Simulation summary

According to r2SCAN+U, PbCrF4 (I4/mcm) has a hole effective mass in the ab plane of 18 m0 and a m*h,∥c of 19 m0.
At the r2SCAN+U level, MnInF3 (Ama2) shows a hole eff. mass (b direction) of 1.2 m0, a mh* along a of 1.8 m0 and a m*h,∥c of 3.5 m0.
At the r2SCAN+rVV10 level, Cs2KYCl6 (P21/c) shows a mh at 4° to the (001) plane normal of 9.0 m0, a hole eff. mass (b direction) of 14 m0 and an effective mass of holes at 4° to the a-axis of 15 m0.
At the DFT-r2SCAN level, CuZnRhF6 (P42nm) shows a hole effective mass in the ab plane of 41 m0 and a m*h,∥c of 40 m0.
At the DFT-r2SCAN level, Li3PrPm2Se6 (C2/m) shows an out-of-plane hole effective mass (⊥ ab) of 0.34 m0, a hole eff. mass (b direction) of 1.9 m0 and a mh* along a of 1.9 m0.
According to r2SCAN+rVV10, C2H5O3Re (P21/c) has a hole effective mass mh* at 10° to the [10−1] axis of 5.9 m0, a hole eff. mass (b direction) of 16 m0 and a hole effective mass at 30° from the normal to the bc plane of 42 m0.
At the r2SCAN+rVV10 level, Rb3Sm3ZrSe8 (R-3m) shows a hole effective mass in the ab plane of 0.49 m0 and a m*h,∥c of 7.3 m0.
At the r2SCAN+U+rVV10 level, CsCoMnCl6 (C2) shows an effective mass of holes at 12° to the a-axis of 16 m0 and a hole eff. mass (b direction) of 18 m0.